- tetragonal InPtCoMg [P4/mmm, No. 123]: vdW-DF-cx (remark: doubtful: it includes the strain energy of another functional's geometry) heat of formation -0.25 eV per atom
- monoclinic AcO2H [P2_1, No. 4]: r2SCAN heat of formation -2.75 eV per atom
- trigonal Ge3TeSe2(10-10) slab [P3m1, No. 156], terminated by a half-occupied layer of GeSe over GeSe, from the bulk band edges: HSE06 E_vac − E_CBM 4.06 eV
- tetragonal MgBaPF [P4/nmm, No. 129]: r2SCAN Frohlich constant for electrons 1.87, electron polaron binding energy 64 meV, polaron-renormalized electron effective mass 0.74 m0, Fröhlich electron-phonon coupling parameter for holes 3.53, Eb (hole polaron) 125 meV, effective longitudinal optical phonon frequency 33 meV
- RbSr2SbO5 [Immm]: r2SCAN shifted to the HSE06 gap na(589 nm) 1.82, refractive index for 589 nm light polarised parallel to the b-axis 1.81, real part of the refractive index for E ∥ c at 589 nm 1.85
- orthorhombic PtHo2 [Pnma, No. 62]: r2SCAN first-neighbor distance r(Ho–Pt) 2.79 Å
- PdF2-type MgF2: HSE06 computed direct band gap 9.39 eV [lab value: MgF2 (P42/mnm): band gap 12.0 eV]
- monoclinic Al11K3O18 [C2, No. 5]: r2SCAN+rVV10 heat of formation -3.12 eV per atom
- amorphous ZrO2–crystalline Ir3Nb interface, interfacial oxygen 2 nm⁻²: r2SCAN with HSE06 band edges (remark: a learned potential made the glass; doubtful) ΦBp 3.111 eV
- orthorhombic Fe5MoHf6 [Cmmm, No. 65]: r2SCAN plasma frequency 3.84 eV, Fermi-surface rms average of vF 3.94 ×10⁵ m/s, ρ0 × λ 14.8 ×10⁻¹⁶ Ω m², lowest free-carrier plasma energy 3.42 eV, largest principal value of ωp 4.33 eV, ρλ along the most favorable axis 11.6 ×10⁻¹⁶ Ω m²
- NbMoWAl [P4/mmm], 2 + 2 superlattice: PBEsol heat of formation 0.01 eV per atom
- K2Cu2CrTe4 [C2/m]: r2SCAN+rVV10 3d-projected local density of states at the Fermi level per eV per copper atom 0.25, 3d-projected local density of states at the Fermi level per eV per chromium atom 0.075, 5s-projected local density of states at the Fermi level per eV per tellurium atom 0.004, 5p-projected local density of states at the Fermi level per eV per tellurium atom 0.43
- TaNbInB [P-3m1]: PBEsol+DMFT computed VBM–CBM gap 0.00 eV
- orthorhombic ZnNiSr6 [Amm2, No. 38]: r2SCAN (remark: elastically unstable) elastic tensor component C44 2.4 GPa, elastic tensor component C55 -4.9 GPa, elastic tensor component C66 8.9 GPa
- tetragonal InCuPd2 [P4/mmm, No. 123], (110) in-plane biaxial strain of +1%: r2SCAN relative change in the (110) interplanar spacing -0.889 %
- N-Nb2O5 [C2/m, No. 12], (001) biaxial strain, ε∥ = -3.6%, ε⊥ = 0: HSE06 average distance from each atom to its closest neighbor 1.826 Å, shortest O–neighbor distance in the first coordination shell 1.729 Å, maximum distance from O to its first-shell neighbors 1.959 Å
- YTeO3(NO3) [Cmce], electrons: r2SCAN with spin–orbit coupling (remark: The electrons are so heavy that they may hop rather than move in bands, which the calculation assumes) S at carrier concentration 1e+18 cm⁻³ and T = 900 K -815 μV K⁻¹, S at carrier concentration 1e+19 cm⁻³ and T = 900 K -617 μV K⁻¹, S at carrier concentration 1e+20 cm⁻³ and T = 900 K -418 μV K⁻¹, S at carrier concentration 1e+21 cm⁻³ and T = 900 K -217 μV K⁻¹
- trigonal Mg2CaP2O8(10-11) slab [P-3, No. 147], thickness t = 7.7 Å: BEEF-vdW (remark: doubtful: it includes the strain energy of another functional's geometry) specific surface energy 0.54 J/m2
- tetragonal Cu2TiY [P4/mmm, No. 123]: PBEsol+SOC density of electronic states g(E) within roughly 0.2 eV on either side of the Fermi level 1.126 states/eV per atom, maximum site-projected spin moment 0.366 μ_B, largest magnitude of the atomic orbital moment μL 0.002 μ_B
- cubic Ru2Y [Fd-3m, No. 227]: r2SCAN total magnetic moment per atom 0.11 Bohr magnetons per atom
- MgIn2SnAs4 [I-42m]: r2SCAN+rVV10 modulus of elasticity in shear 26 GPa, Young modulus 69 GPa
- GaAlSb2 [R3m], at 300 K: r2SCAN+rVV10 lattice thermal conductivity 40 W m⁻¹ K⁻¹, lattice thermal conductivity κl in the absence of isotopic disorder 41 W m⁻¹ K⁻¹, κL at 100 nm grain size 11 W m⁻¹ K⁻¹, phonon thermal diffusivity 30 mm²/s, isochoric heat capacity per unit volume 1.34 MJ/(m³ K), specific-heat-weighted anharmonic phonon linewidth in percent of frequency 0.39
- triclinic Ir4Sr7O19 [P-1, No. 2]: r2SCAN and HSE06 ε_inf 5.77, ionic part of the relative permittivity 14.9, refractive index 2.40, optical birefringence 0.134, reflectance in the transparent region below the gap 0.170, optical polarizability 57.5 Å³ per formula unit
- Sc3Se4 [C2/m]: r2SCAN heat of formation -1.97 eV per atom